First-principles data

We ran r2SCAN on TaON [Pca21] and found that its conventional cell volume (12 atoms) is 124.8 Å³ and its volume per atom is 10.40 Å³. When ThCr2Si2-type BaRu2As2 [I4/mmm] is calculated with r2SCAN, the unit-cell volume (10 atoms) is 214.9 Å³. We ran HSE12s on hexagonal Hf6NiGe2 [P-62m] and found that its cell volume is 172.2 Å³, its number of atoms in the cell is 9 and its volume per atom is 19.13 Å³. When cubic Rb4H3I [Pm-3m] is calculated with r2SCAN, the unit cell volume (8 atoms) is 306.3 Å³. We ran PBEsol on Ag2NaAsSe4 [I-4] and found that its unit-cell volume is 426.2 Å³ and its number of formula units Z is 2. We ran PET-OMAD-S (machine-learned potential) on monoclinic Ag [C2/m] and found that its unit cell volume (2 atoms) is 33.21 Å³. When tetragonal TaFe2Pt [I-4m2] is calculated with PBEsol, the cell volume V (Z = 2) is 107.9 Å³ and the volume per atom is 13.48 Å³. We ran PET-OMAD-S+D3(BJ) (machine-learned potential) on Ti4AlN3 MAX phase and found that its volume of the unit cell is 171.1 Å³ and its number of formula units Z is 2. We ran r2SCAN on tetragonal NiPt2Zn [P4/mmm] and found that its volume of the unit cell (4 atoms) is 54.52 Å³ and its volume per atom is 13.63 Å³. When orthorhombic CuSi2O5 [Ama2] is calculated with r2SCAN+D4, the cell volume V is 463.0 Å³, the number of formula units Z is 4 and the volume per atom is 14.47 Å³. When MgBeBN [P-3m1] is calculated with r2SCAN, the conventional cell volume is 133.4 Å³ and the number of atoms in the cell is 16. We ran PBE on rhombohedral Ga3InO6 [R3] and found that its unit cell volume (hexagonal axes) is 325.1 Å³ and its number of formula units Z is 3. We ran r2SCAN+U on trigonal Co36O37 [P3m1] and found that its volume of the conventional unit cell is 870.9 Å³ and its number of formula units Z is 1. When NiAs-type PtSn [P6_3/mmc] is calculated with PET-OMat-S (machine-learned potential), the conventional cell volume is 83.22 Å³ and the number of formula units Z is 2. When Na8Li2H(CH3)(CN2)4 [P-1] is calculated with r2SCAN+rVV10, the unit-cell volume (54 atoms) is 632.3 Å³. When rhombohedral GaAlTe3 [R3c] is calculated with PBEsol, the unit cell volume (hexagonal axes, Z = 6) is 805.7 Å³ and the volume per atom is 26.86 Å³. We ran PBEsol on orthorhombic BaPb4Te2S3 [Imm2] and found that its unit cell volume is 599.9 Å³, its number of formula units Z is 2 and its volume per atom is 29.99 Å³. We ran r2SCAN on CuAgAuZn3 [P21/m] and found that its unit cell volume (Z = 2) is 178.9 Å³. When rhombohedral La2Mg2Al15 [R-3m] is calculated with r2SCAN, the volume of the conventional unit cell (hexagonal axes) is 1073 Å³, the number of atoms in the cell is 57 and the volume per atom is 18.83 Å³. When trigonal Ta2Ni6B7 [P-3] is calculated with PBE, the volume of the unit cell is 139.5 Å³ and the number of formula units Z is 1. When HgZn2Cd2STe4 [C2] is calculated with Stillinger-Weber (force field), the unit cell volume is 591.0 Å³, the number of atoms in the cell is 20 and the volume per atom is 29.55 Å³. We ran vdW-DF-cx on trigonal Mo2HfCN2 [P3m1] and found that its volume of the unit cell (Z = 1) is 64.19 Å³. When full-Heusler HfNi2Sn is calculated with r2SCAN+rVV10, the unit cell volume is 238.9 Å³, the number of formula units Z is 4 and the volume per atom is 14.93 Å³. We ran r2SCAN on orthorhombic Ca2Si and found that its unit-cell volume (12 atoms) is 330.4 Å³ and its volume per atom is 27.53 Å³.